DFT results

| Compound | Space group | System | Theory | Result |
|---|---|---|---|---|
| Ni7GaSb2 | I4/mmm | - | DFT (r2SCAN) | states at Fermi level with spin-orbit coupling 0.54 per eV per atom |
| TiPd4Au5 | P-1 | - | DFT (r2SCAN) | nearest neighbours (Ti–Pd) 2.70 Å; nearest neighbours (Pd–Au) 2.78 Å; nearest neighbours (Au–Au) 2.79 Å |
| Bi3Mn2O7 | Cm | - | r²SCAN+U | energy above hull 61 meV/atom; density 8.25 g/cm³; formation energy with spin-orbit coupling -1.459 eV/atom |
| wurtzite-stannite CZGS(010) surface | Pmn21 | top layer Cu2S2, then ZnGeS2, from the bulk band edges | hybrid DFT (HSE06) | surface electron affinity 3.88 eV |